First-principles data

| Crystal | Space group | Method | Remark | B/G | Speed of sound (longitudinal) [km s⁻¹] | Shear wave velocity [km s⁻¹] | Average sound velocity [km s⁻¹] | Debye temperature [K] | Minimum lattice contribution to the thermal conductivity [W m-1 K-1] |
|---|---|---|---|---|---|---|---|---|---|
| orthorhombic VRhPd | Cmcm, #63 | r2SCAN meta-GGA | metallic, and in good metals electrons carry most of the heat | 2.82 | 5.57 | 2.73 | 3.07 | 380 | 1.1 |
| AgAuSb | F-43m | r2SCAN meta-GGA | metallic, and in good metals electrons carry most of the heat | 9.40 | 3.12 | 0.95 | 1.09 | 114 | 0.35 |
| Sr2Pt2ZnAl | Ibam | r2SCAN meta-GGA | metallic, and in good metals electrons carry most of the heat | 2.78 | 3.30 | 1.63 | 1.83 | 191 | 0.45 |
| spinel CdCr2O4 | Fd-3m | r²SCAN+U | - | 3.11 | 6.76 | 3.21 | 3.61 | 476 | 1.4 |
| orthorhombic SrAl2Se2S2 | Cccm, #66 | r²SCAN+rVV10 | - | 1.61 | 4.59 | 2.67 | 2.97 | 302 | 0.65 |
| botallackite (dicopper chloride trihydroxide) | - | r²SCAN+rVV10 | - | 2.02 | 4.72 | 2.58 | 2.87 | 388 | 1.1 |
| rhombohedral Ta3Nb3Pt2 | R32, #155 | r2SCAN meta-GGA | metallic, and in good metals electrons carry most of the heat | 2.28 | 4.97 | 2.62 | 2.93 | 337 | 0.85 |
| monoclinic Gd2TiO5 | P2_1/c, #14 | r2SCAN meta-GGA | - | 3.07 | 5.05 | 2.41 | 2.71 | 331 | 0.93 |
| monoclinic La2RhSi2 | C2/m, #12 | r2SCAN meta-GGA | metallic, and in good metals electrons carry most of the heat | 1.79 | 4.53 | 2.56 | 2.85 | 298 | 0.66 |
| triclinic Nb2MoO8 | P1, #1 | r2SCAN meta-GGA | - | 2.53 | 6.99 | 3.56 | 3.99 | 491 | 1.3 |
| orthorhombic TiTa6Nb | Amm2, #38 | r2SCAN meta-GGA | metallic, and in good metals electrons carry most of the heat | 3.25 | 4.21 | 1.97 | 2.21 | 252 | 0.66 |
| orthorhombic Yb2In | Pnma, #62 | r2SCAN meta-GGA | metallic, and in good metals electrons carry most of the heat | 1.71 | 2.69 | 1.54 | 1.71 | 166 | 0.34 |
| rhombohedral Ni2HfGeO6 | R3, #146 | r²SCAN+U | - | 2.07 | 6.89 | 3.74 | 4.17 | 570 | 1.7 |
| orthorhombic Zr5Mn | Cmmm, #65 | r2SCAN meta-GGA | metallic, and in good metals electrons carry most of the heat | 2.28 | 5.00 | 2.63 | 2.94 | 317 | 0.75 |
| tetragonal Ca2Zn4Ga3Al | P-4m2, #115 | r2SCAN meta-GGA | metallic, and in good metals electrons carry most of the heat | 1.81 | 4.74 | 2.67 | 2.97 | 333 | 0.79 |
| C6H18Cl2N18NiO4 | P3 | r²SCAN+rVV10 | - | 3.23 | 4.12 | 1.93 | 2.17 | 311 | 1.0 |
| SOCl2 | P21/c | r²SCAN+rVV10 | - | 1.57 | 2.86 | 1.68 | 1.86 | 195 | 0.43 |
| tetragonal Hf4MnSb2 | I4/mcm, #140 | r2SCAN meta-GGA | metallic, and in good metals electrons carry most of the heat | 1.63 | 3.85 | 2.24 | 2.48 | 263 | 0.59 |
| RuAsP | Pmn21 | r2SCAN meta-GGA | - | 1.35 | 7.00 | 4.28 | 4.72 | 561 | 1.4 |
| tetragonal Mn2Ni9Al | P4/mmm, #123 | r2SCAN meta-GGA | metallic, and in good metals electrons carry most of the heat | 1.94 | 6.23 | 3.45 | 3.84 | 513 | 1.5 |
| hexagonal Nb4InC2As | P-6m2, #187 | r2SCAN meta-GGA | metallic, and in good metals electrons carry most of the heat | 1.76 | 6.32 | 3.59 | 3.99 | 481 | 1.2 |
| tetragonal La5Cu2Au3Al15 | I4mm, #107 | r2SCAN meta-GGA | metallic, and in good metals electrons carry most of the heat | 1.61 | 5.24 | 3.05 | 3.39 | 369 | 0.85 |
| cubic calcium fluorotitanate | Fm-3m, #225 | r2SCAN meta-GGA | - | 2.48 | 6.40 | 3.28 | 3.67 | 421 | 1.1 |
| PdPt5Se12 | C2/m | r²SCAN+rVV10 | metallic, and in good metals electrons carry most of the heat | 1.80 | 3.07 | 1.74 | 1.93 | 205 | 0.47 |